Within r2SCAN, Ge2SbAs3 in Pbam is found to have a volume of the unit cell of 636.7 Å³ and a number of formula units Z of 4.

As2Pb2O7 in Fd-3m was studied in PBE, where its volume of the unit cell equals 1142 Å³, its number of formula units Z equals 8 and its volume per atom equals 12.98 Å³.

ReCrO6 in P1 was studied in r2SCAN, where its volume of the unit cell (Z = 1) equals 105.6 Å³.

MgHf5 in P4/mmm was studied in TM, where its volume of the unit cell (Z = 1) equals 131.2 Å³.

AlGa2N3 in P63mc was studied in PBEsol, where its volume of the unit cell (12 atoms) equals 132.8 Å³.

B8 BaO was studied in LDA, where its volume of the unit cell (Z = 2) equals 78.07 Å³ and its volume per atom equals 19.52 Å³.

TaScSr2O6 in P4/mmm was studied in LAK, where its volume of the unit cell (10 atoms) equals 136.2 Å³ and its volume per atom equals 13.62 Å³.

CuMgMo2N3 in Pm was studied in r2SCAN, where its volume of the unit cell (Z = 10) equals 714.7 Å³.

Within r²SCAN+rVV10, CsC in Pnma is found to have a volume of the unit cell of 485.8 Å³, a number of formula units Z of 8 and a volume per atom of 30.36 Å³.

Ta4HfC5 in C2/m was studied in PET-OMAD-S (machine-learned potential), where its volume of the unit cell (Z = 2) equals 223.1 Å³.

Within r2SCAN, Pt2Ti2Sr in I4/mmm is found to have a volume of the unit cell of 209.3 Å³ and a number of atoms in the cell of 10.

Within PET-OMAD-S (machine-learned potential), RuNbZr3 in R3m is found to have a volume of the unit cell (hexagonal axes) of 283.5 Å³, a number of atoms in the cell of 15 and a volume per atom of 18.90 Å³.

Within PET-OMat-S (machine-learned potential), Cu2IrReN6 in R-3 is found to have a volume of the unit cell (hexagonal axes, 30 atoms) of 314.0 Å³.

Within HSE06, AlSiAsTe in F-43m is found to have a volume of the unit cell (64 atoms) of 3055 Å³ and a volume per atom of 47.74 Å³.

Within LDA, Ge2As2Te5 in P-3m1 is found to have a volume of the unit cell of 231.4 Å³, a number of atoms in the cell of 9 and a volume per atom of 25.71 Å³.

Ga2Al2PAs3 in F-43m was studied in SCAN0, where its volume of the unit cell (64 atoms) equals 1393 Å³.

Within r2SCAN, ZrRhIr in P63/mmc is found to have a volume of the unit cell (Z = 2) of 96.54 Å³.

Within r²SCAN+rVV10, Bi2TeSe5 in P21/m is found to have a volume of the unit cell of 468.0 Å³, a number of atoms in the cell of 16 and a volume per atom of 29.25 Å³.

Within PET-OMat-S (machine-learned potential), Co5Ta4Ti in P4/mmm is found to have a volume of the unit cell of 139.3 Å³ and a number of formula units Z of 1.

Within PET-OMat-S (machine-learned potential), Mg2GeSiN4 in Pc is found to have a volume of the unit cell of 183.3 Å³ and a number of formula units Z of 2.

WCo in Pmma was studied in PET-MAD-S 1.6 (machine-learned potential), where its volume of the unit cell (Z = 2) equals 51.64 Å³.

Within PET-OMat-S+D3(BJ) (machine-learned potential), Al2Ga2Te5Se in Cm is found to have a volume of the unit cell (20 atoms) of 549.8 Å³.

NiBaSiGe in Pm was studied in PBEsol, where its volume of the unit cell (8 atoms) equals 162.4 Å³.

CuRuO3 in R-3 was studied in PET-OMat-S (machine-learned potential), where its volume of the unit cell (hexagonal axes) equals 318.2 Å³ and its number of atoms in the cell equals 30.